DFT results

| formula | space group | theory | result |
|---|---|---|---|
| IrMn₂Cr | P4/mmm | r²SCAN + spin-orbit coupling | orbital moments (spins along c, Cr) 0.013 μB; orbital moments (spins along [110], Cr) -0.007 μB |
| CuNiFe₂N | P4/mmm | r²SCAN + spin-orbit coupling | orbital moments (spins along c, Ni) 0.037 μB; orbital moments (spins along c, Cu) 0.004 μB; orbital moments (spins along c, N) 0.002 μB; orbital moments (spins along [110], Ni) 0.010 μB |